Within DFT (r2SCAN), AgZrTeO6 (C2/c, #15) is found to have a K/μ of 2.16, a longitudinal speed of sound of 4.62 km s⁻¹, a shear wave velocity of 2.47 km s⁻¹, a mean sound velocity v_m of 2.76 km s⁻¹, a Debye temperature T_D of 346 K and a lower limit of lattice thermal conductivity of 0.94 W/(m·K).
FeNi2InN (P4/mmm, #123) was studied in DFT (r2SCAN) (remark: metallic, and in good metals electrons carry most of the heat), where its K/μ equals 2.29, its longitudinal speed of sound equals 5.81 km s⁻¹, its shear wave velocity equals 3.05 km s⁻¹, its mean sound velocity v_m equals 3.42 km s⁻¹, its Debye temperature T_D equals 450 K and its lower limit of lattice thermal conductivity equals 1.3 W/(m·K).
RbVO2(IO3)2 (P-1, #2) was studied in DFT (r2SCAN), where its K/μ equals 1.66, its longitudinal speed of sound equals 3.19 km s⁻¹, its shear wave velocity equals 1.85 km s⁻¹, its mean sound velocity v_m equals 2.05 km s⁻¹, its Debye temperature T_D equals 240 K and its lower limit of lattice thermal conductivity equals 0.59 W/(m·K).
Within DFT (r2SCAN), LaIr6Si4 (P-6m2, #187) (remark: metallic, and in good metals electrons carry most of the heat) is found to have a K/μ of 2.17, a longitudinal speed of sound of 5.35 km s⁻¹, a shear wave velocity of 2.86 km s⁻¹, a mean sound velocity v_m of 3.19 km s⁻¹, a Debye temperature T_D of 385 K and a lower limit of lattice thermal conductivity of 1.0 W/(m·K).